Simulation summary

With PBE, we obtain for Dy₂Ni₂SiGe₂ (space group Cmcm) a unit cell volume (28 atoms) of 482.7 Å³.
With PBEsol, we obtain for IrNi₃Ge₂Si₂ (space group Pm) a unit-cell volume of 105.0 Å³ and a number of formula units Z of 1.
With MS1, we obtain for Ca3SiO (space group Pm-3m) a volume of the unit cell (5 atoms) of 106.7 Å³.
Calculations on Hf3Zr2Ge3 (space group Cmcm) with r²SCAN yield a conventional cell volume (Z = 4) of 618.2 Å³.
Calculations on InGa₂N₃ (space group Pmn2₁) with r²SCAN yield a volume of the conventional unit cell of 152.6 Å³ and a number of formula units Z of 2.
Calculations on YErNi₂Sb₂ (space group P-4m2) with PBEsol yield a unit cell volume of 123.0 Å³ and a number of atoms in the cell of 6.
Calculations on InAl₃As₂Sb₂ (space group Pmm2) with PET-MAD-S 1.6 (machine-learned potential) yield a unit cell volume (8 atoms) of 219.0 Å³.
Calculations on MgZnAl4O8 (space group F-43m) with rigid-ion Morse (force field) yield a cell volume V of 523.9 Å³ and a number of formula units Z of 4.
Calculations on antifluorite Mg₂Sn (space group Fm-3m) with PBE+D3 yield a unit-cell volume of 306.7 Å³ and a number of formula units Z of 4.
Calculations on InGaSbAs (space group R3m) with MACE-MPA-0 (machine-learned potential) yield a unit cell volume (hexagonal axes) of 362.2 Å³ and a number of atoms in the cell of 12.
Calculations on Tl₃SeF (space group P2₁/m) with r2SCAN+rVV10 yield a unit cell volume of 273.7 Å³ and a number of atoms in the cell of 10.
Calculations on IrSBr (space group Pmmn) with optB86b-vdW yield a unit-cell volume of 132.9 Å³ and a number of formula units Z of 2.
With PBE, we obtain for Hf5N5SO (space group Cm) a unit cell volume of 315.2 Å³ and a number of atoms in the cell of 24.
Calculations on MoO₃ (space group Pbcm) with HSE06 yield a conventional cell volume of 226.3 Å³, a number of formula units Z of 4 and a volume per atom of 14.15 Å³.
Calculations on Ba₂Ir₂CuRhB₄ (space group C222) with SCAN+rVV10 yield a volume of the conventional unit cell of 337.7 Å³ and a number of atoms in the cell of 20.
Calculations on ScPdAs (space group P6₃mc) with r2SCAN+rVV10 yield a unit cell volume of 105.2 Å³ and a number of atoms in the cell of 6.